Calculated properties

formula & space group & system & method & remark & result \\
\hline
CsCr(PO4)2 & C2/m & - & DFT (r2SCAN) & - & average spin moment per Cr atom including induced moments 1 μB \\
P3̄m1 TiSe₂(0001) on I4₁md NbP(101) & - & - & r2SCAN+rVV10 & - & separation work 0.93 J m⁻²; shortest interatomic distance across the interface 2.59 Å; contact potential difference 1.06 eV \\
Mo2RhPt5 & Amm2 & - & DFT (r2SCAN) & - & PDOS(E_F) of molybdenum 4d orbitals per eV per atom of Mo 1.06; PDOS(E_F) of rhodium 4d orbitals per eV per atom of Rh 0.74; PDOS(E_F) of platinum 5d orbitals per eV per atom of Pt 0.38 \\
Cu₉Al₂Ge & P4/mmm & - & DFT (r2SCAN) & - & width of the photon-energy range with hyperbolic dispersion 0.00 eV; average imaginary part of the interband relative permittivity (800–2500 nm) 23 \\
LaMg4Al2 & Cmmm & - & DFT (r2SCAN) & - & absolute value of eQV_zz/h at the aluminum nucleus 0.843 MHz; highest-frequency Al NQR line 0.243 MHz \\
LaMoO₅ & P2₁/c & p-type carriers & HSE06+SOC & The holes are so heavy that they may hop rather than move in bands, which the calculation assumes & Seebeck coefficient (1e+18 cm⁻³ doping, 900 K) 782 μV K⁻¹; Seebeck coefficient (1e+19 cm⁻³ doping, 900 K) 584 μV K⁻¹; Seebeck coefficient (1e+20 cm⁻³ doping, 900 K) 384 μV K⁻¹; Seebeck coefficient (1e+21 cm⁻³ doping, 900 K) 176 μV K⁻¹ \\
LaPd₆Sn₄ & P6̄m2 & - & DFT (r2SCAN) & - & bulk modulus B_0 124 GPa \\
PbHfS₃ & Pnma & temperature: 600 K & r2SCAN+rVV10 & - & lattice thermal conductivity 0.80 W/(m K); phonon thermal conductivity of the isotopically pure crystal 0.80 W/(m K); phonon thermal conductivity for a grain size of 100 nm 0.70 W/(m K); lattice contribution to the thermal diffusivity 0.46 mm²/s; volumetric specific heat at constant volume 1.73 MJ/(m³ K); heat-capacity-weighted mean anharmonic linewidth relative to frequency (%) 7.8 \\
DyCuSn & P6₃mc & conduction electrons & hybrid DFT (HSE06) & - & Seebeck coefficient (1e+18 cm⁻³ doping, 900 K) -25 μV K⁻¹; Seebeck coefficient (1e+19 cm⁻³ doping, 900 K) -26 μV K⁻¹; Seebeck coefficient (1e+20 cm⁻³ doping, 900 K) -27 μV K⁻¹; Seebeck coefficient (1e+21 cm⁻³ doping, 900 K) -30 μV K⁻¹ \\
KBaP & F4̄3m & - & DFT (PBEsol) & - & effective mass of electrons 0.26 m_e \\
MnAl2I6Cl2 & C2/m & - & r2SCAN+U+rVV10 & - & computed smallest direct gap 3.36 eV; computed band gap with SOC 3.24 eV \\
YNiCu2Zn & Imm2 & - & DFT (r2SCAN) & - & ħω_p 5.38 eV; root-mean-square Fermi velocity 5.76 ×10⁵ m/s; ρ_0λ product 10.4 ×10⁻¹⁶ Ω m²; smallest principal plasma frequency 4.51 eV; maximum plasma energy ħω_p 5.80 eV; electrical resistivity times electron mean free path (ρ·λ) for transport along the best axis 8.96 ×10⁻¹⁶ Ω m² \\
YVF6 & Fm-3m & - & r2SCAN+U & - & shear modulus μ 37.8 GPa; Young's modulus E 99.8 GPa; lateral contraction ratio ν 0.32; density ρ 3.03 g/cm^3; modulus of hydrostatic compression 92.9 GPa; universal elastic anisotropy index 6.6 \\
BaPuO₄(OH)·H₂O & P1̄ & - & DFT (r2SCAN) & - & density of states effective mass for electrons 8.9 m_e; CB effective density of states at 300 K 6.6e+20 cm^-3; energy separation to the next conduction band of the same spin 0.01 eV; spin splitting between the conduction band edges 0.04 eV; valence band DOS mass 26 m_e; N_v at 300 K 3.3e+21 cm^-3 \\
MoO3 on PtO2 & - & - & r2SCAN+rVV10 with HSE06 band edges & this method failed a lab check: barrier for holes & VBM of PtO₂ relative to MoO₃ 1.255 eV \\
WMoRhPt & Pmmm & - & hybrid DFT (HSE06) & - & bulk modulus B_0 321 GPa \\
Ba₃Ho₂P₄S₁₆ & Pbcn & at the r²SCAN equilibrium geometry & PBE0 & 4f levels left out & computed smallest direct gap 4.15 eV \\
SrYNi10 & Pmmm & - & DFT (r2SCAN) & - & on-site magnetic moment m_Sr -0.04 μB; on-site magnetic moment m_Y -0.08 μB \\
Na₂AuH₅ & I4mm & - & DFT (r2SCAN) & without LO-TO splitting & maximum zone-center phonon frequency (no LO-TO splitting) 2084 cm-1 \\
SrCo(SO₄)₂ & R3̄ & - & r2SCAN+U & - & linear pressure coefficient of E_g -0.2 meV/GPa; computed change in band gap per unit volumetric strain 0.02 eV; computed dE_g^dir/d ln V 0.01 eV; volume scaling exponent of the magnetic moment -0.01; modulus of hydrostatic compression 65.8 GPa \\
BaAgSi₂ & Cmcm & - & DFT (r2SCAN) & - & reflection dip wavelength λ_dip 500 nm; reflectivity at the dip wavelength 39 % \\
I4/mmm TiAl₃(001) on R3̄m CaCN₂(011̄2) & - & - & r2SCAN+rVV10 & this method failed a lab check: work of separation & separation work 0.957 J m⁻² \\
Rb2AgVSe4 & Fddd & at 300 K & r2SCAN+rVV10 & - & 50% thermal conductivity accumulation frequency 24 cm-1; 90% thermal conductivity accumulation frequency 82 cm-1 \\
AgPtF₆ & P1̄ & - & DFT (r2SCAN) & - & net magnetization 0.11 T \\
Ba₂InSbSe₅ & Cmc2₁ & - & r2SCAN+rVV10 & - & lowest optical phonon frequency -34 cm-1; frequency of the highest optical mode at the Γ point (LO–TO splitting included) 236 cm-1 \\
Pmmn Cu₃Ge(001) on Fm3̄m MgO(100) & - & - & r2SCAN+rVV10 & this method failed a lab check: work of separation & separation work 0.703 J m⁻² \\
ScMgPdZn & F4̄3m & - & DFT (r2SCAN) & - & color coordinate L* 73; CIELAB a* 7; yellowness (b*) 9; CIE 1976 a,b chroma 12 \\
Ti2Ni2SiGe & P21/m & at 8 GPa & GAM & - & V/N 13 Å3/atom \\
InGaZnO₄ & R3m & vanadium substituting for In, site fraction 1/4 & hybrid DFT (HSE06) & - & computed HOMO-LUMO gap 1.895 eV; net spin magnetization integrated over the cell 2 μB; largest on-site spin moment 1.892 μB \\
CaMgAgAu₄ & I4̄m2 & - & DFT (PBEsol) & - & formation enthalpy -0.5 eV/atom \\
Na3PrNd2Te6 & C2/m & - & r2SCAN+rVV10 shifted to the HSE06 gap & - & refractive index in the long-wavelength limit 2.65; ion-clamped dielectric constant 7.03; refractive index at 589 nm 3.06; long-wavelength refractive-index anisotropy 0.170; optical anisotropy Δn (589 nm) 0.321; direct optical absorption onset E_onset at 1 μm⁻¹ 2.65 eV \\
K₂MgSiO₄ & Pca2₁ & temperature: 300 & Boltzmann equation in r2SCAN+rVV10 & - & r2SCAN BTE mode-averaged phonon linewidth normalized by frequency at 300 K 9.60 % \\